Zr₃PtNiMnAl₃ (#174); mBEEF; cell volume (Z = 1) 145.9 Å³
Al₈As₇Sb (#115); PET-OMat-S+D3(BJ) (machine-learned potential); cell volume V 376.2 Å³; number of formula units Z 1
calcium metaniobate (CaNb₂O₆) (#60); DFT (r2SCAN); volume of the unit cell 452.9 Å³; number of atoms in the cell 36
intermetallic VZnGa₂ (#123); DFT-PBEsol; volume of the conventional unit cell 55.50 Å³; number of formula units Z 1
strontium bismuth telluride Sr₂Bi₂Te₅ (#164); r2SCAN+rVV10; unit cell volume 323.6 Å³; number of formula units Z 1; volume per atom 35.95 Å³
lanthanum manganese carbide LaMnC₂ (#26); DFT (r2SCAN); volume of the conventional unit cell (8 atoms) 117.2 Å³; volume per atom 14.65 Å³
intermetallic Sc₅RhPd₄ (#123); DFT-PBEsol; unit cell volume (10 atoms) 171.3 Å³
cesium hexafluoroosmate(V) (CsOsF₆) (#148); DFT-PBEsol; unit cell volume (hexagonal axes) 440.9 Å³; number of atoms in the cell 24; volume per atom 18.37 Å³
ZrIr (Cmcm); DFT (r2SCAN); volume of the unit cell (16 atoms) 292.8 Å³
aluminum antimonide (AlSb) (#194); DFT (r2SCAN); cell volume V 93.43 Å³; number of formula units Z 2
BF₂ (#14); DFT (LDA); volume of the conventional unit cell (12 atoms) 141.6 Å³
B2 YAg; DFT-PBE; cell volume (2 atoms) 48.36 Å³
titanium niobium oxide Ti₃NbO₈ (#65); DFT (r2SCAN); unit cell volume 227.5 Å³; number of formula units Z 2
barium cadmium silver silicide BaCd₂AgSi (#107); DFT (r2SCAN); conventional cell volume (Z = 2) 247.9 Å³
samarium nickel aluminum oxide SmNi₃Al₄O₁₂ (#204); DFT (r2SCAN); cell volume V 360.8 Å³; number of atoms in the cell 40; volume per atom 9.020 Å³
gallium aluminum arsenide Ga₂AlAs₃ (#119); DFT-PBEsol; cell volume V 273.5 Å³; number of atoms in the cell 12; volume per atom 22.79 Å³